When a substitutional Sc impurity at the Mg site (Sc_Mg) in chalcopyrite magnesium silicon phosphide (I4̄2d, #122) (1 in 16) is calculated with HSE06 (remark: doubtful), the net spin moment of the cell is 1 μB. We ran LDA on neutral interstitial B (Bᵢ) in monoclinic InAl₂B₃N₆ (Cm, #8) (36-atom cell) (remark: doubtful) and found that its net spin moment of the cell is 0.408 μB and its largest spin moment on one atom is 0.194 μB. When a substitutional Nb impurity at the Cu site (Nb_Cu) in stannite Cu₂HgSiTe₄ (I4̄2m, #121) (1 in 8) is calculated with PBEsol (remark: doubtful: the moment doesn't fit the electron count, so bands are partly filled on this k-mesh), the net spin moment of the cell is 0.593 μB and the largest spin moment on one atom is 0.454 μB. When a substitutional Cl impurity at the Se site (Cl_Se) (next to 3 Cr and 1 Cu) in tetragonal SnCuCr₄Se₈ (I4̄m2, #119) (1 in 16) is calculated with HISS, the net spin moment of the cell is 24.87 μB and the largest spin moment on one atom is 3.303 μB. When a substitutional vanadium impurity at the In site (4-fold site) in cubic Pt₃In₇ (Im3̄m, #229) (1 in 28) is calculated with PBEsol (remark: doubtful), the net spin moment of the cell is 3.06 μB. When a neutral O interstitial defect (Oᵢ) in tetragonal CoPdNi₂ (I4̄m2, #119) (32-atom cell) is calculated with r2SCAN (remark: doubtful), the net spin moment of the cell is 30.5 μB. We ran r²SCAN+rVV10 on a substitutional Hg impurity at the Tl site (Hg_Tl) in orthorhombic Tl₂AlF₅ (Cmcm, #63) (1 in 8) and found that its net spin moment of the cell is 1 μB and its largest spin moment on one atom is 0.403 μB. When a substitutional Mg impurity at the Ni site (Mg_Ni) in hexagonal perovskite barium nickelate (1 in 6) is calculated with vdW-DF, the net spin moment of the cell is 2 μB and the largest spin moment on one atom is 0.210 μB. We ran PBEsol+SOC on a substitutional As impurity at the S site (As_S) (next to 4 Bi) in orthorhombic SrBi₂S₄ (Cmcm, #63) (12.5% As) and found that its net spin moment of the cell is 0.946 μB, its largest spin moment on one atom is 0.314 μB and its largest orbital moment on one atom, in size is 0.011 μB. We ran r²SCAN+D3(BJ) on a neutral Cl-site vacancy (V_Cl) in rhombohedral ZrSHCl (R3m, #160) (28-atom cell) and found that its net spin moment of the cell is 0.999 μB and its largest spin moment on one atom is 0.138 μB. When a neutral Li interstitial defect (Liᵢ) in rhombohedral Ba₄NiO₆ (R3̄c, #167) (44-atom cell) is calculated with GAM, the net spin moment of the cell is 1 μB and the largest spin moment on one atom is 0.652 μB. We ran PBEsol on a substitutional P impurity at the O site (P_O) (site 3 of 4) in orthorhombic MgZn₃O₄ (Pmc2₁, #26) (1 in 16) (remark: doubtful) and found that its net spin moment of the cell is 0.125 μB and its largest spin moment on one atom is 0.038 μB. When a neutral Ca-site vacancy (V_Ca) in rhombohedral Ca₂LaFeO₆ (R3̄, #148) (40-atom cell) is calculated with PBEsol (remark: not the ground state), the net spin moment of the cell is 14 μB and the largest spin moment on one atom is 2.262 μB. When Ta substituting for Mo in Cs3MoO3F3 (R3) (1 in 4) is calculated with TM, the net spin moment of the cell is 1 μB and the largest spin moment on one atom is 0.287 μB. We ran r2SCAN on Cl substituting for S (site 1 of 4) in CsCr5S8 (C2/m) (12.5% Cl) (remark: not the ground state) and found that its net spin moment of the cell is 16 μB and its largest spin moment on one atom is 3.213 μB. When Ta substituting for Mo in V2WMoTe8 (P3m1) (1 in 4) is calculated with r²SCAN+rVV10 (remark: doubtful: the moment doesn't fit the electron count, so bands are partly filled on this k-mesh), the net spin moment of the cell is 8.119 μB and the largest spin moment on one atom is 1.254 μB. When a neutral Al vacancy (site 5 of 8) in Al8PAs5Sb2 (Cm) (32-atom cell) is calculated with AM05 (remark: doubtful), the net spin moment of the cell is 0.422 μB and the largest spin moment on one atom is 0.045 μB. When a substitutional Sn impurity at the Mo site (Sn_Mo) in tetragonal strontium molybdate (1 in 4) is calculated with PBEsol, the net spin moment of the cell is 2 μB and the largest spin moment on one atom is 0.303 μB. We ran r2SCAN on a substitutional Sb impurity at the Se site (Sb_Se) in spinel magnesium indium selenide (3.12% Sb) and found that its net spin moment of the cell is 1 μB and its largest spin moment on one atom is 0.306 μB. When a substitutional N impurity at the O site (N_O) (site 4 of 6) in trigonal magnesia (P3m1, #156) (1 in 24) is calculated with AM05, the net spin moment of the cell is 1 μB and the largest spin moment on one atom is 0.780 μB. When a substitutional Ga impurity at the Ti site (Ga_Ti) in tetragonal zinc orthotitanate (1 in 4) is calculated with PBEsol+U (remark: doubtful), the net spin moment of the cell is 0.104 μB and the largest spin moment on one atom is 0.026 μB. When a substitutional Bi impurity at the Sn site (Bi_Sn) in rhombohedral lead metastannate (R3̄, #148) (1 in 8) is calculated with r²SCAN+rVV10, the net spin moment of the cell is 1 μB and the largest spin moment on one atom is 0.157 μB. When Sc substituting for Sr in SrMgSi (Pnma) (1 in 16) is calculated with r2SCAN (remark: doubtful), the net spin moment of the cell is 0.500 μB and the largest spin moment on one atom is 0.128 μB. When a neutral N vacancy (2-fold site) in RbLaSiC4N8 (I-4) (30-atom cell) is calculated with LDA, the net spin moment of the cell is 1 μB and the largest spin moment on one atom is 0.578 μB. We ran PBEsol on a neutral Si-site vacancy (V_Si) (site 4 of 9) in monoclinic Sn₇Si₉ (Cm, #8) (48-atom cell) (remark: doubtful: a label or description may not fit the structure that was computed) and found that its net spin moment of the cell is 0.381 μB and its largest spin moment on one atom is 0.048 μB. When a substitutional Co impurity at the Si site (Co_Si) in cubic indium disilicate (Fd3̄m, #227) (1 in 8) is calculated with PBEsol, the net spin moment of the cell is 1 μB and the largest spin moment on one atom is 0.684 μB. We ran r²SCAN+D3(BJ) on a neutral Sn-site vacancy (V_Sn) in rhombohedral CsRbSn₂O₃ (R3̄m, #166) (28-atom cell) (remark: doubtful: the moment doesn't fit the electron count, so bands are partly filled on this k-mesh) and found that its net spin moment of the cell is 1.482 μB and its largest spin moment on one atom is 0.117 μB. When a substitutional Zr impurity at the Ti site (Zr_Ti) in rhombohedral NiCr₂TiO₆ (R3, #146) (1 in 4) is calculated with r2SCAN, the net spin moment of the cell is 16 μB and the largest spin moment on one atom is 2.585 μB. We ran optPBE-vdW on a neutral Na-on-Ba antisite (Na_Ba) in rhombohedral NaBa₃SbO₆ (R3̄c, #167) (44-atom cell) and found that its net spin moment of the cell is 0.982 μB and its largest spin moment on one atom is 0.052 μB. When a substitutional Pb impurity at the Mo site (Pb_Mo) (site 1 of 2) in beta-magnesium molybdate (1 in 4) is calculated with rSCAN, the net spin moment of the cell is 2 μB, the largest spin moment on one atom is 0.743 μB and the median energy of the optical transitions is 7.225 eV. When a neutral Cs interstitial in Cs2KMoF6 (Fm-3m) (30-atom cell) is calculated with r2SCAN, the net spin moment of the cell is 8 μB and the largest spin moment on one atom is 1.943 μB. We ran TASK on a substitutional Nb impurity at the Ca site (Nb_Ca) in sodalite-type tetracalcium trialuminate (1 in 8) and found that its net spin moment of the cell is 3 μB and its largest spin moment on one atom is 1.959 μB.